r2SCAN run on TiAl5 in Cmmm finished: absorptive part of the interband relative permittivity at 3 eV = 21, absorptive part of the interband relative permittivity at 5 eV = 8.8